Computed values

| crystal | symmetry | case | functional | result |
|---|---|---|---|---|
| cubic CsFeO$_{2}$ | - | - | r2SCAN meta-GGA | shear modulus 22 GPa; Young's modulus 59 GPa |
| La(CN2)I | P21/m | - | r²SCAN+rVV10 | shear modulus 13 GPa; Young's modulus 34 GPa |
| trigonal AsH$_{3}$Lu$_{2}$ | P-3m1 | - | r2SCAN meta-GGA | shear modulus 64 GPa; Young's modulus 157 GPa |
| hexagonal B$_{4}$Be$_{2}$Lu$_{3}$Ru$_{9}$ | P6/mmm | - | r2SCAN meta-GGA | shear modulus 66.8 GPa; Young's modulus 181 GPa |
| hexagonal C$_{2}$MgTi$_{3}$ | P6$_{3}$/mmc | - | r2SCAN meta-GGA | shear modulus 63 GPa; Young's modulus 161 GPa |
| monoclinic vanadium antimonate | P2$_{1}$/m | - | r²SCAN+rVV10 | shear modulus 19 GPa |
| orthorhombic ordered Hg$_{0.5}$Cd$_{0.5}$Te | Pmn2$_{1}$ | - | r²SCAN+rVV10 | shear modulus 11.9 GPa; Young's modulus 31.3 GPa |
| rhombohedral Be$_{2}$O$_{5}$U | R-3m | - | r²SCAN+rVV10 | shear modulus 76 GPa; Young's modulus 176 GPa |
| Tc2NiBe3 | P63/mmc | - | r2SCAN meta-GGA | shear modulus 150 GPa; Young's modulus 374 GPa |
| orthorhombic Mo$_{2}$Si$_{6}$W | Fmmm | spin-restricted | r2SCAN meta-GGA | shear modulus 200 GPa; Young's modulus 462 GPa |
| trigonal Al$_{2}$O$_{7}$Si$_{2}$ | P-31m | - | r2SCAN meta-GGA | shear modulus 93 GPa; Young's modulus 238 GPa |
| tetragonal B$_{3}$Co$_{2}$Ni$_{4}$ | I4/mcm | - | r2SCAN meta-GGA | shear modulus 124.2 GPa; Young's modulus 324 GPa |
| rhombohedral Sn$_{4}$V$_{6}$Y | R-3m | spin-restricted | r2SCAN meta-GGA | shear modulus 67 GPa; Young's modulus 171 GPa |
| Pt5Ga3 | Cmmm | - | DFT (PBE) | shear modulus 45.3 GPa; Young's modulus 126 GPa |
| tetragonal Cs$_{2}$O$_{12}$SrV$_{4}$ | P4/mmm | - | r²SCAN+rVV10 | shear modulus 27 GPa; Young's modulus 70 GPa |
| tetragonal barium diuranate | I4$_{1}$/amd | - | r²SCAN+rVV10 | shear modulus 44 GPa; Young's modulus 114 GPa |